r2SCAN with HSE06 band edges gives a Ti interstitial (Tiᵢ) in cubic perovskite strontium titanium oxide (remark: further charges may be stable; The perfect crystal gains by a distortion that a defect or a carrier set off in the larger supercell, so it is probably unstable at 0 K, and these numbers are for the undistorted form) a N_unpaired (q = +4) of 0.00 and a N_unpaired (q = +3) of 1.